1. RbK₂GeSe₃ (C2/m): r2SCAN+rVV10 CBM effective mass 0.71 m_0
2. HfTa₂WO₁₀ (P4), at 10 GPa: MS-PBEl CBM effective mass 1.99 m_0
3. Ag₂MgF₄ (I4/mmm): r2SCAN CBM effective mass 0.50 m_0
4. Rb₃Mn₂PdCl₉ (P3̄m1): r2SCAN+U+rVV10 CBM effective mass 0.83 m_0
5. YSbF₈ (P2₁/m): r2SCAN CBM effective mass 0.95 m_0
6. CaSn2N2 (R-3m): vdW-DF2 CBM effective mass 0.19 m_0
7. Li₂LaBiTe₄ (P2/m): SCAN CBM effective mass 0.26 m_0
8. PbInAsSe (R3m): LDA (remark: doubtful: the gap is so narrow that the bands may be inverted) CBM effective mass 0.08 m_0
9. VCl₂·2H₂O (C2/m): r2SCAN+U+rVV10 CBM effective mass 2.00 m_0
10. YH₂S₂Cl (P2₁/m): AM05 CBM effective mass 0.78 m_0
11. BaCa₂S₃ (P3̄m1): r2SCAN+rVV10 CBM effective mass 0.45 m_0
12. KPbInCl₆ (P3̄1c): r2SCAN+rVV10 CBM effective mass 3.10 m_0